First-principles data

Task: estimate the DFT-PBEsol result for HfPtPd2 (Cmcm).
Answer: conventional cell volume (Z = 4) 249.7 Å³

Q: What does MACE-MPA-0 (machine-learned potential) give for NaCrO2 (C2/m)?
A: The conventional cell volume is 87.04 Å³ and the number of atoms in the cell is 8.

Task: estimate the DFT-PBEsol result for Ag3BiSe4 (Fmm2).
Answer: conventional cell volume (Z = 4) 874.8 Å³ and volume per atom 27.34 Å³

Task: estimate the DFT-PBEsol result for Mg3PbS4 (Pm-3m).
Answer: conventional cell volume 160.0 Å³ and number of formula units Z 1

Q: What does DFT-PBEsol give for AlZn2SbO6 (R3)?
A: The conventional cell volume (hexagonal axes) is 303.9 Å³, the number of formula units Z is 3 and the volume per atom is 10.13 Å³.

Task: estimate the DFT-PBE result for LiScBi (P63/mmc).
Answer: conventional cell volume 128.6 Å³ and number of formula units Z 2

Q: What does DFT-PBE give for AlGaP2 (P3m1)?
A: The conventional cell volume is 83.31 Å³ and the number of atoms in the cell is 4.

Q: What does AM05 give for GeSiO4 (F-43m)?
A: The conventional cell volume (24 atoms) is 464.8 Å³ and the volume per atom is 19.37 Å³.

Q: What does DFT (r2SCAN) give for Y5In2O2 (Imma)?
A: The conventional cell volume (36 atoms) is 852.1 Å³ and the volume per atom is 23.67 Å³.

Task: estimate the SCAN result for Hf3Zr2N5 (R-3m).
Answer: conventional cell volume (hexagonal axes) 348.9 Å³ and number of formula units Z 3

Task: estimate the DFT (r2SCAN) result for NiAg2CuIr3 (Cm).
Answer: conventional cell volume (14 atoms) 197.3 Å³

Q: What does EAM (force field) give for AgW (Pm-3m)?
A: The conventional cell volume is 32.97 Å³, the number of formula units Z is 1 and the volume per atom is 16.48 Å³.